Computed values

Formula; Symmetry; Functional; Result
MgZr2Cu2; P42/mnm; DFT (r2SCAN); "energy above hull (E_hull) 0.0 meV/atom; cohesive energy 4.33 eV per atom; Fermi-level density of states 0.70 per eV per atom; bare electronic specific heat coefficient γ 8.30 mJ/(mol K²); mass density 6.18 g/cm^3"
La4As3S; Cmmm; r2SCAN+rVV10; "energy above hull (E_hull) 3 meV/atom; cohesive energy 5.67 eV per atom; Fermi-level density of states 0.25 per eV per atom; bare electronic specific heat coefficient γ 4.80 mJ/(mol K²); mass density 5.94 g/cm^3"
Mg5CuAg6; Immm; DFT (r2SCAN); "energy above hull (E_hull) 32 meV/atom; cohesive energy 2.62 eV per atom; Fermi-level density of states 0.28 per eV per atom; bare electronic specific heat coefficient γ 7.9 mJ/(mol K²); mass density 6.64 g/cm^3"
BaZn2Al; Cmcm; DFT (r2SCAN); "energy above hull (E_hull) 50 meV/atom; cohesive energy 2.37 eV per atom; Fermi-level density of states 0.49 per eV per atom; bare electronic specific heat coefficient γ 4.64 mJ/(mol K²); mass density 4.98 g/cm^3"
Ca4Ag3F12; Im-3; DFT (r2SCAN); "energy above hull (E_hull) 82 meV/atom; cohesive energy 4.50 eV per atom; Fermi-level density of states 0.79 per eV per atom; bare electronic specific heat coefficient γ 35.5 mJ/(mol K²); mass density 3.85 g/cm^3"
Sc5Pd4Pt; P4/mmm; DFT (r2SCAN); "energy above hull (E_hull) 8 meV/atom; cohesive energy 5.21 eV per atom; Fermi-level density of states 0.58 per eV per atom; bare electronic specific heat coefficient γ 13.8 mJ/(mol K²); mass density 7.87 g/cm^3; formation energy with SOC -0.984 eV per atom"
ScBC; P6_3/mmc; DFT (r2SCAN); "energy above hull (E_hull) 45 meV/atom; cohesive energy 6.60 eV per atom; Fermi-level density of states 0.12 per eV per atom; bare electronic specific heat coefficient γ 0.81 mJ/(mol K²); mass density 4.20 g/cm^3"
BaCaHgBi2; Cmc2_1; r2SCAN+rVV10; "energy above hull (E_hull) 0.0 meV/atom; cohesive energy 2.93 eV per atom; Fermi-level density of states 0.003 per eV per atom; bare electronic specific heat coefficient γ 0.030 mJ/(mol K²); mass density 7.74 g/cm^3; formation energy with SOC -0.880 eV per atom"